- CeNiSi2 [Cmcm]: MACE-MPA-0 (machine-learned potential) unit cell volume (Z = 4) 274.3 Å³
- Au4Cd2Sr [I4/mmm]: r²SCAN unit cell volume (Z = 2) 294.6 Å³, volume per atom 21.04 Å³
- Co2Mo2Si3Ti [Cmcm]: PET-MAD-S 1.6 (machine-learned potential) unit cell volume 418.1 Å³, number of formula units Z 4
- AlAs2In3N2 [P3m1]: LDA unit cell volume 155.1 Å³, number of formula units Z 1
- Hf2NS [Pmm2]: PBE unit cell volume 59.09 Å³, number of formula units Z 1
- CaGa2O7Sm2 [Cc]: r²SCAN unit cell volume (48 atoms) 577.4 Å³
- AlAs5Ga6N2 [Cm]: PBEsol unit cell volume 526.9 Å³, number of atoms in the cell 28
- BaCsP7 [P21/m]: r²SCAN+rVV10 unit cell volume 536.9 Å³, number of formula units Z 2
- Hg4CdSeTe4 [R3m]: Stillinger-Weber (force field) unit cell volume (hexagonal axes) 977.7 Å³, number of atoms in the cell 30, volume per atom 32.59 Å³
- Nb5Sb4 [I4/m]: PBE unit cell volume 387.7 Å³, number of atoms in the cell 18
- C2Ge7Sn3 [Cm]: r²SCAN unit cell volume 501.8 Å³, number of formula units Z 2
- Sn2ZnN [P63/mmc]: r²SCAN unit cell volume (8 atoms) 143.0 Å³
- Ag6BiPd3Sn2 [P3m1]: r²SCAN unit cell volume (12 atoms) 223.3 Å³
- K3BiTe3 [P213]: r²SCAN+rVV10 unit cell volume (28 atoms) 1085 Å³
- MoO9TiV4 [P-3]: HSE06 unit cell volume 310.2 Å³, number of atoms in the cell 30
- Sc2SeTe [P3m1]: PBE+D3(BJ) unit cell volume 286.3 Å³, number of formula units Z 3
- C15 Co2Hf: BLYP unit cell volume 337.7 Å³, number of formula units Z 8
- La2ZnNiS5 [Pnma]: r²SCAN+rVV10 unit cell volume 752.8 Å³, number of formula units Z 4
- Ni8GeSi7 [Pm]: SevenNet-0 (machine-learned potential) unit cell volume 197.9 Å³, number of atoms in the cell 16
- CoHfIrSi2 [Cmme]: PBEsol unit cell volume 282.5 Å³, number of formula units Z 4
- Cu2InW [P4/mmm]: HSE06 unit cell volume 59.70 Å³, number of formula units Z 1
- KNb3Se6 [P6322]: r²SCAN unit cell volume (Z = 2) 547.0 Å³
- Cu3Pd4Sn2 [C2/m]: SevenNet-l3i5 (machine-learned potential) unit cell volume (Z = 2) 277.5 Å³
- zircon-type ZrSiO4: PBEsol unit cell volume (24 atoms) 261.6 Å³, volume per atom 10.90 Å³